Task: estimate the r²SCAN+SOC result for C20H15FN2O2 in P-1.
Answer: hole-band spin splitting 0.00 meV, α (VB spin splitting) 0.00 eV Å, conduction-electron spin splitting 0.00 meV and k-linear conduction-band spin-splitting coefficient 0.00 eV Å

Task: estimate the r²SCAN+SOC result for SrCd2Br6·8H2O in P2_12_12.
Answer: hole-band spin splitting 0.00 meV, α (VB spin splitting) 0.05 eV Å and conduction-electron spin splitting 0.00 meV

Q: What does r²SCAN+SOC give for AgRbSe3 in C2/c?
A: The hole-band spin splitting is 0.00 meV, the α (VB spin splitting) is 0.00 eV Å, the conduction-electron spin splitting is 0.00 meV and the k-linear conduction-band spin-splitting coefficient is 0.00 eV Å.

Q: What does r²SCAN+SOC give for Cs3BaPb2Br9 in P-3m1?
A: The hole-band spin splitting is 0.00 meV, the α (VB spin splitting) is 0.00 eV Å, the conduction-electron spin splitting is 0.00 meV and the k-linear conduction-band spin-splitting coefficient is 0.00 eV Å.

Q: What does r²SCAN+SOC give for Pa4Na3RbO12 in Im-3?
A: The hole-band spin splitting is 0.00 meV, the α (VB spin splitting) is 0.00 eV Å, the conduction-electron spin splitting is 0.00 meV and the k-linear conduction-band spin-splitting coefficient is 0.00 eV Å.

Q: What does r²SCAN+SOC give for Cu2CrS4 in P-42m?
A: The hole-band spin splitting is 0.00 meV and the conduction-electron spin splitting is 0.00 meV.

Task: estimate the r²SCAN+SOC result for PaMgBiO6 in P312.
Answer: hole-band spin splitting 33 meV, conduction-electron spin splitting 16 meV and k-linear conduction-band spin-splitting coefficient 0.25 eV Å

Q: What does r²SCAN+SOC give for KBeGaCl4 in P21/m?
A: The hole-band spin splitting is 0.00 meV, the α (VB spin splitting) is 0.00 eV Å, the conduction-electron spin splitting is 0.00 meV and the k-linear conduction-band spin-splitting coefficient is 0.00 eV Å.

Q: What does r²SCAN+SOC give for C10H9CdNO8 in P-1?
A: The hole-band spin splitting is 0.00 meV, the α (VB spin splitting) is 0.00 eV Å, the conduction-electron spin splitting is 0.00 meV and the k-linear conduction-band spin-splitting coefficient is 0.00 eV Å.

Q: What does r²SCAN+SOC give for C14H34N4O4 in P-1?
A: The hole-band spin splitting is 0.00 meV, the α (VB spin splitting) is 0.00 eV Å, the conduction-electron spin splitting is 0.00 meV and the k-linear conduction-band spin-splitting coefficient is 0.00 eV Å.

Q: What does r²SCAN+SOC give for BaNb3O7N in Cm?
A: The hole-band spin splitting is 9 meV, the α (VB spin splitting) is 0.10 eV Å and the conduction-electron spin splitting is 0.00 meV.

Q: What does r²SCAN+SOC give for LuPb4Sb3O13 in R3m?
A: The hole-band spin splitting is 2 meV, the α (VB spin splitting) is 0.07 eV Å and the conduction-electron spin splitting is 0.00 meV.

Task: estimate the r²SCAN+SOC result for Na7O2At3 in I4/mmm.
Answer: hole-band spin splitting 0.00 meV, α (VB spin splitting) 0.00 eV Å, conduction-electron spin splitting 0.00 meV and k-linear conduction-band spin-splitting coefficient 0.00 eV Å

Task: estimate the r²SCAN+SOC result for CaBaS2 in P6_3/mmc.
Answer: hole-band spin splitting 0.00 meV, α (VB spin splitting) 0.00 eV Å, conduction-electron spin splitting 0.00 meV and k-linear conduction-band spin-splitting coefficient 0.00 eV Å

Task: estimate the r²SCAN+SOC result for HgTlLiF4 in P2_1/m.
Answer: hole-band spin splitting 0.00 meV, α (VB spin splitting) 0.00 eV Å, conduction-electron spin splitting 0.00 meV and k-linear conduction-band spin-splitting coefficient 0.00 eV Å

Task: estimate the r²SCAN+SOC result for C24H24N2O8 in P-1.
Answer: hole-band spin splitting 0.00 meV, α (VB spin splitting) 0.00 eV Å, conduction-electron spin splitting 0.00 meV and k-linear conduction-band spin-splitting coefficient 0.00 eV Å

Q: What does r²SCAN+SOC give for C15H15Br2NO4 in P-1?
A: The hole-band spin splitting is 0.00 meV, the α (VB spin splitting) is 0.00 eV Å, the conduction-electron spin splitting is 0.00 meV and the k-linear conduction-band spin-splitting coefficient is 0.00 eV Å.

Q: What does r²SCAN+SOC give for CsCuB2F8 in R-3?
A: The hole-band spin splitting is 0.00 meV, the α (VB spin splitting) is 0.00 eV Å, the conduction-electron spin splitting is 0.00 meV and the k-linear conduction-band spin-splitting coefficient is 0.00 eV Å.

Task: estimate the r²SCAN+SOC result for Zn2CdAsI3 in Pm.
Answer: hole-band spin splitting 0.00 meV, α (VB spin splitting) 0.17 eV Å, conduction-electron spin splitting 0.00 meV and k-linear conduction-band spin-splitting coefficient 0.27 eV Å

Q: What does r²SCAN+SOC give for PdLa2N2 in I4/mmm?
A: The hole-band spin splitting is 0.00 meV, the α (VB spin splitting) is 0.00 eV Å, the conduction-electron spin splitting is 0.00 meV and the k-linear conduction-band spin-splitting coefficient is 0.00 eV Å.

Task: estimate the r²SCAN+SOC result for C6H12PON3 in R3m.
Answer: hole-band spin splitting 0.00 meV and conduction-electron spin splitting 0.00 meV

Q: What does r²SCAN+SOC give for MgSe (magnesium selenide) in R3m?
A: The hole-band spin splitting is 0.00 meV and the conduction-electron spin splitting is 0.00 meV.

Task: estimate the r²SCAN+SOC result for Tl2ZrBr6 in R-3.
Answer: hole-band spin splitting 0.00 meV, α (VB spin splitting) 0.00 eV Å, conduction-electron spin splitting 0.00 meV and k-linear conduction-band spin-splitting coefficient 0.00 eV Å

Task: estimate the r²SCAN+SOC result for ScLuCCl2 in P3m1.
Answer: hole-band spin splitting 0.00 meV, α (VB spin splitting) 0.08 eV Å, conduction-electron spin splitting 0.00 meV and k-linear conduction-band spin-splitting coefficient 0.18 eV Å